Computed values

Calculations on cubic Rh3InC in Pm-3m with r2SCAN meta-GGA yield a CIELAB lightness L* of 78, an a* (CIELAB colour) of 6, a color parameter b* of 0.00 and a CIELAB chroma of 6.
Experimentally, LaMg2H7 (P41212) has a density of 3.349 g/cm³. With r2SCAN meta-GGA, we obtain for tetragonal LaMg2H7 in P41212 an energy above hull (E_hull) of 0.0 meV per atom, a cohesive energy of the solid of 2.80 eV/atom and a ρ of 3.38 g/cc.
Calculations on glaserite-type K3YV2O8 with DSH yield a theoretical E_g (direct) of 7.416 eV.
With r²SCAN+rVV10, we obtain for PtTe2I in C2/m a worst-axis ρ_0λ of 22.1 ×10⁻¹⁶ Ω m².
With r2SCAN meta-GGA, we obtain for tetragonal Rb4RhO4 in I4/m a minimum Rh–O interatomic distance of 1.92 Å and a minimum Rb–O interatomic distance of 2.85 Å.
Calculations on a missing O atom (V_O) in orthorhombic diphosphorus pentoxide in Fdd2 (site 16b at 0.08 0.31 0.02) with HSE06 hybrid DFT (remark: further charges may be stable) yield a transition level ε(2+/0) measured from the VBM of 2.28 eV and a transition level ε(2+/0) measured down from the CBM of 5.34 eV.
With HSE06 hybrid DFT, we obtain for a (001)-oriented tetragonal Cu4ZrS4 surface in I-42m (10.7 Å film) a surface electron affinity (EA) of 4.38 eV.
With r²SCAN+rVV10, we obtain for rhombohedral NaBi2US6 in R3 a formation energy from the elements of -0.97 eV/atom.
With r2SCAN meta-GGA, we obtain for hexagonal Sr2IrAl3 in P63/mmc a R at λ = 450 nm of 49 %, a R at λ = 550 nm of 51 %, a R at λ = 633 nm of 45 % and a R at λ = 650 nm of 45 %.
With PET-MAD-S 1.6 (machine-learned potential), we obtain for triclinic BeCu2ZrS4 in P1 a polycrystalline shear modulus in the Voigt-Reuss-Hill approximation of 35.85 GPa, a polycrystalline Young's modulus (Hill) of 94.25 GPa, a max. Γ phonon freq. (computed cell) of 640.2 cm^-1, a total energy with respect to the I-42m-ordered phase of -29.25 meV per atom, a ν_H of 0.314 and a v_L (polycrystal) of 5.622 km s⁻¹.
With r2SCAN meta-GGA, we obtain for tetragonal InAl2Sb3 in I-4m2 a theoretical band gap of 1.23 eV.
Measurements on Mn5Si3 (P63/mcm) find a formation enthalpy of -230.1 kJ/mol. With r2SCAN meta-GGA, we obtain for orthorhombic Mn5Si3 in Cmmm a formation energy from the elements of -0.26 eV/atom.
Calculations on a (10-10)-oriented hexagonal BaZn3ScGaO7 surface in P63mc (terminated by 2 O, with BaZnScO beneath) with r2SCAN meta-GGA yield an outward displacement of the outermost O atoms relative to the slab centre of -0.18 Å.
Calculations on VMnFeSn in F-43m (on the lattice of TaMnFeSn) with optPBE-vdW (remark: doubtful) yield a total magnetic moment per atom of 0.67 μ_B/atom.
With r2SCAN meta-GGA, we obtain for ScNiGa in C2/m a Bader volume averaged over Sc sites of 11.2 Å^3, a Bader volume averaged over Ni sites of 17.6 Å^3 and a Bader volume averaged over Ga sites of 18.2 Å^3.
With r2SCAN meta-GGA, we obtain for tetragonal ordered Hf0.5Zr4.5Zn in P4/mmm an unscreened free-carrier plasma energy ħω_p of 2.76 eV, a lowest bare plasma energy over all polarisations of 2.28 eV, a position of the lowest plasmon resonance of 16.39 eV, a LSPR quality factor −ε′/ε″ (λ = 633 nm) of 0.31, an absorptance averaged over the solar spectrum in the opaque limit of 35 % and a VLT (10 nm film) of 21 %.
With r2SCAN meta-GGA, we obtain for a random alloy of Ti3Al0.5Si0.5C2 in P63/mmc a formation energy from the elements of -0.91 eV/atom.
Calculations on RbK3(O2)3 in R-3c with r2SCAN meta-GGA yield a DOS at the Fermi level of 0.91 per eV per atom.
Calculations on tetragonal Pt3Ni4Cu in I4/mmm (at 10 GPa) with DFT (PBEsol) yield a volume per atom of 11.9 Å^3/atom.
Calculations on hexagonal KRuO3 in P63/mmc with HSE06 hybrid DFT yield a theoretical band gap of 2.14 eV.
Calculations on trigonal Ca3YO4 in P-31m with r2SCAN meta-GGA yield a formation energy from the elements of -3.09 eV/atom.
As measured, InSb (F-43m) has a linear thermal expansion coefficient of 4.9 10⁻⁶/K (293 to 333 K). With r²SCAN+rVV10, we obtain for wurtzite InSb in P63mc a mean α_L (100 K) of 2.7 ×10⁻⁶ K⁻¹, a mean α_L (200 K) of 4.6 ×10⁻⁶ K⁻¹, a mean α_L (300 K) of 5.0 ×10⁻⁶ K⁻¹, a mean α_L (400 K) of 5.2 ×10⁻⁶ K⁻¹, a mean α_L (500 K) of 5.3 ×10⁻⁶ K⁻¹ and a mean α_L (700 K) of 5.3 ×10⁻⁶ K⁻¹.
With HSE06 hybrid DFT, we obtain for monoclinic TaW2Ti4Cu2 in C2/m (on the lattice of TaW2Ti4Mo2) a theoretical band gap of 0.00 eV.
Calculations on YNbRh2Sb2 in Pmn21 with r2SCAN meta-GGA yield an elastic stiffness constant C44 of 59.3 GPa, an elastic stiffness constant C55 of 62.3 GPa and an elastic stiffness constant C66 of 58.1 GPa.
With DFT (PBEsol), we obtain for Ca3TaTi2O9 in P-3m1 a density of states within about 0.4 eV of the Fermi energy of 0.188 states/eV per atom.
Calculations on the (20-1) surface of Ga3O4 in C2/m (another cut) with r2SCAN meta-GGA yield an E_surf of 0.73 J/m2.
With r²SCAN+rVV10, we obtain for Y4SnBiN in Cmcm a number of electrons in occupied 6s states per Bi atom of 1.6, a Bi 6s-band center vs. E_F (occupied states) of -11.72 eV, a number of electrons in occupied 6p states per Bi atom of 3.8, a Bi 6p-band center vs. E_F (occupied states) of -3.27 eV, a number of electrons in occupied 2p states per N atom of 4.1 and a N 2p-band center vs. E_F (occupied states) of -4.01 eV.
Calculations on tetragonal W8Co in I4/mmm with PET-OMat-S (machine-learned potential) yield a polycrystalline shear modulus in the Voigt-Reuss-Hill approximation of 102.6 GPa, a polycrystalline Young's modulus (Hill) of 272.8 GPa, a single-crystal elastic constant C11 of 366.2 GPa, a single-crystal elastic constant C12 of 207.8 GPa, a single-crystal elastic constant C13 of 210.7 GPa and a single-crystal elastic constant C33 of 403.5 GPa.
Calculations on α-NaVO3 in C2/c with r2SCAN meta-GGA yield a largest linear electro-optic coefficient of 0.00 pm/V, a max. electro-optic FOM (n³r) of 0.00 pm/V and a max. EO figure of merit n³r/ε_r (ε_r parallel to the field) of 0.00 pm/V.
With r2SCAN meta-GGA, we obtain for tetragonal ordered ZrVGe0.5Si0.5 in P4mm a minimum V–Si interatomic distance of 2.56 Å, a minimum V–Ge interatomic distance of 2.60 Å, a minimum Zr–Si interatomic distance of 2.74 Å and a minimum Zr–Ge interatomic distance of 2.75 Å.
Calculations on a missing Cd atom (V_Cd) in orthorhombic ordered Mg0.25Cd0.75O in Pmmm (site 1c at 0 0 0.5) with HSE06 hybrid DFT (remark: further charges may be stable) yield a transition level ε(2+/2-) measured from the VBM of 0.10 eV and a transition level ε(2+/2-) measured down from the CBM of 1.19 eV.
Calculations on tetragonal NbMoO4 in I41md with r²SCAN+U yield a volume per atom of 12.0 Å^3/atom.